In3AlN4 [Cm], O on N's site, site 2a at 0.43 0 0.1, in equilibrium with the phases into which the crystal would decompose
functional: r2SCAN with HSE06 band edges
remark: further charges may be stable
formation energy with Fermi level at valence band top (charge +1): -1.24 eV

AlSc₂Y [Immm]
functional: r²SCAN
formation energy: -0.2 eV/atom

TiNb2Pd8 [C2/m]
functional: r²SCAN
unscreened plasma energy of free electrons: 2.75 eV
least unscreened plasma energy over polarisations: 2.33 eV
lowest plasmon: 9.68 eV
sunlight absorbed by an opaque piece: 41 %
daylight through a 10 nm film: 15 %
width of hyperbolic range: 0.00 eV

Fe₃CaTl₂F₁₂ [C2/m]
functional: r2SCAN+U
net spin moment (with spin-orbit coupling): 4.00 μB per formula unit